Calculations on Nb6CoRh (#200) with LAK yield a cell volume of 138.7 Å³ and a number of formula units Z of 1.
Calculations on Cd3S2Te (#160) with DFT (r2SCAN) yield a unit cell volume (hexagonal axes) of 512.0 Å³, a number of formula units Z of 3 and a volume per atom of 28.45 Å³.
Calculations on NaSr3Bi4I2 (#139) with rev-vdW-DF2 yield a volume of the unit cell (20 atoms) of 673.6 Å³.
Calculations on NiAs-type ScTe (P63/mmc) with r2SCAN+SOC yield a unit-cell volume of 102.8 Å³ and a number of atoms in the cell of 4.
Calculations on Pb(OH)2·H2O (#100) with r2SCAN+rVV10 yield a unit cell volume of 147.7 Å³ and a number of atoms in the cell of 16.
Calculations on Ni2GaAl (Fm-3m) with PET-OMAD-S (machine-learned potential) yield a conventional cell volume (16 atoms) of 188.5 Å³ and a volume per atom of 11.78 Å³.
With DFT (PBEsol), we obtain for CdZnSe2 (P3m1) a cell volume of 101.0 Å³ and a number of formula units Z of 1.
Calculations on wurtzite ZnTe (#186) with DFT (PBEsol) yield a unit cell volume (Z = 2) of 111.7 Å³.
With DFT (r2SCAN), we obtain for KCu3WS4 (#4) a cell volume of 1264 Å³ and a number of atoms in the cell of 54.
With PET-OMAD-S+D3(BJ) (machine-learned potential), we obtain for zircon-type LuVO4 (#141) a volume of the unit cell (Z = 4) of 302.0 Å³ and a volume per atom of 12.58 Å³.
With EAM (force field), we obtain for Fe9Co2Ni (#123) a unit cell volume (12 atoms) of 138.9 Å³.
Calculations on Ti3Ge (#223) with mBEEF yield a conventional cell volume (Z = 2) of 126.0 Å³.
With DFT (r2SCAN), we obtain for CaMg2Be6Al3N9 (#173) a unit-cell volume of 370.9 Å³ and a number of formula units Z of 2.
With DFT (r2SCAN), we obtain for Ti6NbIn3 (#11) a conventional cell volume of 370.8 Å³, a number of atoms in the cell of 20 and a volume per atom of 18.54 Å³.
With DFT (r2SCAN), we obtain for Eu2H2BrCl (P4mm) a volume of the conventional unit cell (6 atoms) of 118.7 Å³.
Calculations on GaVO3 (#11) with r2SCAN+U yield a unit cell volume of 113.6 Å³, a number of atoms in the cell of 10 and a volume per atom of 11.36 Å³.
Calculations on Sc5Cu4In (#123) with DFT (r2SCAN) yield a cell volume (10 atoms) of 180.4 Å³.
Calculations on NaCu3S2 (#166) with PET-OMAD-S (machine-learned potential) yield a unit cell volume (hexagonal axes) of 290.6 Å³ and a number of atoms in the cell of 18.
Calculations on TlCuZrS3 (#63) with DFT (r2SCAN) yield a unit-cell volume of 520.8 Å³ and a number of atoms in the cell of 24.
With r2SCAN+rVV10, we obtain for TiGeSb (#129) a cell volume V of 111.7 Å³ and a number of atoms in the cell of 6.
Calculations on Hf2Fe7 (#12) with r2SCAN+rVV10 yield a conventional cell volume of 243.2 Å³, a number of formula units Z of 2 and a volume per atom of 13.51 Å³.
With BLYP, we obtain for SnO2 (#227) a unit-cell volume (48 atoms) of 793.0 Å³ and a volume per atom of 16.52 Å³.
With r2SCAN+U, we obtain for CoGa2TiO6 (#58) a volume of the unit cell of 209.0 Å³ and a number of formula units Z of 2.
With DFT (LDA), we obtain for CaTi2Ga4 (I4/mmm) a volume of the unit cell of 232.7 Å³ and a number of atoms in the cell of 14.